Simulation summary

We ran r2SCAN+rVV10 on Cu2TeS3 (space group P31m) and found that its ΔEf is -0.08 eV/atom.
We ran rSCAN on ilmenite-type MgGeO3 (space group R-3) (remark: doubtful: it includes the strain energy of another functional's geometry) and found that its ΔEf is -2.41 eV/atom. In experiments on MgGeO3 (phase not stated), the formation enthalpy is -1208.3 kJ/mol (298 K).
We ran r2SCAN meta-GGA on Au4LaSi2 (space group Cmmm) and found that its ΔEf is -0.53 eV/atom.
When TiKF3 (space group R-3m) is calculated with r2SCAN+U, the ΔEf is -3.21 eV/atom.
We ran r2SCAN meta-GGA on alpha-NaFeO2-type SrHfN2 (space group R-3m) and found that its ΔEf is -1.60 eV/atom.
We ran r2SCAN meta-GGA on RhSr2LiH6 (space group Fm-3m) and found that its ΔEf is -0.57 eV/atom.
When NiAs-type nickel bismuthide (space group P6_3/mmc) is calculated with DFT (PBEsol), the ΔEf is -0.05 eV/atom. When it is measured, the formation enthalpy is -1.85 kcal/mol (298 K).
We ran r2SCAN meta-GGA on ScPt5P (space group P4/mmm) and found that its ΔEf is -0.92 eV/atom.